Ni3Rh4Si in I4/mmm by r2SCAN → Ni 3d orbital occupancy per atom 8.7, barycentre of the filled part of the Ni 3d band referenced to the Fermi energy -2.17 eV, Rh 4d orbital occupancy per atom 8.4, barycentre of the filled part of the Rh 4d band referenced to the Fermi energy -3.05 eV, Si 3p orbital occupancy per atom 2.7, barycentre of the filled part of the Si 3p band referenced to the Fermi energy -4.96 eV
rhombohedral Mo2Ba3O9 in #167 by r2SCAN → phonon free energy Fph(50 K) 59 meV/atom, phonon free energy Fph(100 K) 56 meV/atom, phonon free energy Fph(200 K) 41 meV/atom, phonon free energy Fph(298 K) 19 meV/atom, phonon free energy Fph(600 K) -87 meV/atom, phonon free energy Fph(1000 K) -283 meV/atom